Simulation summary

## ordered In$_{0.5}$Al$_{0.5}$S [C2/m, No. 12], at a temperature of 300 K
r2SCAN+rVV10 results
median free path (heat carriers): 6.9 nm
median speed (heat carriers): 2.4 km/s
median lifetime (heat carriers): 2.8 ps

## Cu$_2$MgSnTe$_4$ [I$\bar{4}$2m, No. 121]
r2SCAN + spin-orbit coupling results
remark: The undoped crystal's own electrons and holes change the coefficient by 10 μV/K or more up to 10¹⁹ per cm³ at 600 K and up to 10²⁰ at 900 K, and the second set's often at heavier doping and lower temperature too. Those values, of which some even have their sign reversed, hang on the gap, and on giving electrons and holes the same relaxation time. r2SCAN usually makes a gap too narrow. HSE06 gives these bands a gap of 0.75 eV
undoped carriers of each sign (300 K): 5.9e+16 per cm³
undoped carriers of each sign (600 K): 2.7e+18 per cm³
undoped carriers of each sign (900 K): 1.4e+19 per cm³